DFT results

Q: What does DFT (r2SCAN) give for tetragonal Pt3Pd5Si4 (I-42m, #121)?
A: The volume of the conventional unit cell is 368.3 Å³ and the number of atoms in the cell is 24.

Task: estimate the r2SCAN+U result for monoclinic WCaBO5 (C2/c, #15).
Answer: volume of the conventional unit cell 349.1 Å³ and number of formula units Z 4